At the DFT-r2SCAN level, MgTi₂Al₂ (P4/mbm) shows a formation energy of -0.20 eV/atom.

According to DFT-r2SCAN, Ca2Pd5Zn5 (Pmmm) (remark: metallic, and in good metals electrons carry most of the heat) has a bulk over shear modulus of 2.45, a longitudinal sound speed of 4.59 km/s, a transverse sound speed of 2.36 km/s, a mean sound speed of 2.64 km/s, a Debye temperature of 304 K and a minimum lattice thermal conductivity of 0.77 W/(m K).

According to r2SCAN+rVV10, Nb₄CoNi₅Al₂ (Amm2) has a volume of 13.1 Å³/atom.

At the DFT-r2SCAN level, SrLaRh₂N₂ (P4̄m2) shows a field gradient Vzz (Sr) of -3.35 ×10²¹ V/m², a field gradient's asymmetry (Sr) of 0.00, a quadrupole coupling size (Sr) of 24.7 MHz, a highest NQR line (Sr) of 4.12 MHz, a field gradient Vzz (La) of -5.70 ×10²¹ V/m² and a field gradient's asymmetry (La) of 0.00.

According to DFT-r2SCAN, TiTa (P4/nmm) has a quadrupole coupling size (Ta) of 471 MHz and a highest NQR line (Ta) of 101 MHz.

At the DFT-PBEsol level, Fe₅Pt₄Pd (Pmmm) shows a density of states within about 0.2 eV of the Fermi level of 0.636 states/eV per atom, a spin polarisation near the Fermi level of -40.69 % and a largest spin moment on one atom of 2.944 μB.

At the DFT-r2SCAN level, Y₂Co₂Al (Immm) shows a volume of 19.1 Å³/atom.

At the r2SCAN and r2SCAN+rVV10 level, Th3P4-type Th₃As₄ shows a highest polar longitudinal frequency of 202 cm-1.

According to r2SCAN+U, Cu₈Mn₇SnO₁₆ (P1̄) has a density of 5.52 g/cm³, an energy above competing phases of 32 meV/atom and a states at Fermi level of 0.11 per eV per atom.

At the r2SCAN+U level, Na₂InCrF₈ (Cmmm) shows a formation energy of -2.97 eV/atom.

According to DFT-HSE06, a N-on-O substitution (N_O) (next to 1 Cd and 5 Mg) in Mg₃CdO₄ (Cmmm) (1 out of 16) has a substitution energy of 5.56 eV.

According to DFT-r2SCAN, MgPt₉Al₂ (P4/mmm) has a states at the Fermi level per eV per atom of its element (Pt 5d) of 0.82 and a states at the Fermi level per eV per atom of its element (Al 3p) of 0.10.

At the r2SCAN+rVV10 level, C₁₀H₅F₄MnO₂ (P1̄) shows a nearest neighbours (H–C) of 1.08 Å, a nearest neighbours (C–O) of 1.15 Å, a nearest neighbours (C–C) of 1.31 Å, a nearest neighbours (C–F) of 1.33 Å and a nearest neighbours (Mn–C) of 1.77 Å.

According to DFT-r2SCAN, CuGa₂VN₄ (P3̄m1) has a largest atomic moment of 0.39 μB, a magnetisation of 0.01 T, a size of the spin polarisation at Fermi level of 77 % and a lead of parallel spins over the best other order of -6 meV per magnetic atom.

At the DFT-r2SCAN level, CoAlGe (Pnma) shows a nearest neighbours (Co–Ge) of 2.35 Å and a nearest neighbours (Co–Al) of 2.40 Å.

According to DD-RSH-CAM, interstitial H in Li3NbO4 (I-43m) has a transition level above valence band (+1/0) of 5.63 eV, a transition level below conduction band (+1/0) of 1.74 eV, a transition level above valence band (0/-1) of 6.08 eV and a transition level below conduction band (0/-1) of 1.29 eV.

At the DFT-r2SCAN level, ZrTiAs (I4/mmm) shows an interband ε2 (0.5 eV) of 47, an interband ε2 (0.75 eV) of 31, an interband ε2 (1 eV) of 30, an interband ε2 (1.25 eV) of 29, an interband ε2 (1.5 eV) of 26 and an interband ε2 (2 eV) of 18.

At the HSE06 with spin–orbit coupling level, In0.375Al0.625N/In0.1875Ga0.8125N on GaN(0001) (remark: this method failed a lab check: barrier for holes) shows a hole barrier from the first layer into the second of -0.267 eV.

According to r2SCAN+U, the clinopyroxene CaFeGe₂O₆(010) surface (outermost layer 2 O, subsurface Ca, from the bulk band edges) has a surface electron affinity of 3.57 eV.

At the DFT-HSE06 level, the Pb₂Ti₃O₈(110) surface (C2/m) (outermost layer O, subsurface O and Pb, from the bulk band edges) shows a surface electron affinity of 2.67 eV.

At the r2SCAN+rVV10 level, amorphous Ge56Ti44 oxide (remark: a learned potential made the glass) shows a density of 3.82 g/cm³.

According to anisotropic Eliashberg theory in r2SCAN, ScC (P6̄2m) has a superconducting temperature by anisotropic Eliashberg theory in r2SCAN of 0.5 K.

According to HSE06+D3, CS₂ (P4₂/mnm) has a calculated band gap of 4.05 eV.

According to DFT-r2SCAN, NiHg4 (Im-3m) has a field gradient Vzz (Ni) of 0.00 ×10²¹ V/m².

According to r2SCAN+rVV10, I41md NbP(001) on P63/mmc AuSn(10-11) has a shortest distance across of 2.76 Å.

At the HSE06 with spin–orbit coupling level, the Zn₀.₉₃₇₅Cd₀.₀₆₂₅Te–Zn₀.₈₇₅Mg₀.₁₂₅Te heterointerface, (001) orientation, at the in-plane lattice constant of Zn₀.₈₇₅Mg₀.₁₂₅Te shows an electron barrier from the first layer into the second of 0.018 eV, a hole barrier from the first layer into the second of 0.108 eV, a calculated first layer's gap of 1.888 eV and a calculated second layer's gap of 2.013 eV.

According to DFT-PBEsol, BeAg2GeSe4 (I-4) has an elastic Debye temperature of 221.9 K.

According to DFT-r2SCAN, Rb₂CePd₃S₆ (Fmmm) has a r2SCAN gap without the coupling of 0.92 eV.

According to DFT-PBEsol, SrMg₂NiF₈ (P2/m) (remark: without LO-TO splitting) has a highest zone-center phonon frequency of 506 cm-1.

At the r2SCAN+rVV10 level, Ba3SnP3 (P21/c) (at 300 K) shows a lattice thermal conductivity within one 100 nm grain (a) of 0.58 W/(m K), a lattice thermal conductivity within one 100 nm grain (b) of 0.56 W/(m K) and a lattice thermal conductivity within one 100 nm grain (c) of 0.73 W/(m K).

At the r2SCAN with spin–orbit coupling level, ScMnPd2 (Fm-3m) shows an orbital moments (spins along a, Sc) of 0.002 μB, an orbital moments (spins along a, Mn) of 0.002 μB and an orbital moments (spins along a, Pd) of 0.012 μB.

At the r2SCAN+rVV10 with HSE06 band edges level, a Se vacancy (V_Se) in Sb₃AsSe₆ (P2₁/m) (atomic position 2e: 0.03, 0.25, 0.88) (remark: further charges may be stable) shows a transition level above valence band (+2/0) of 0.13 eV and a transition level below conduction band (+2/0) of 0.27 eV.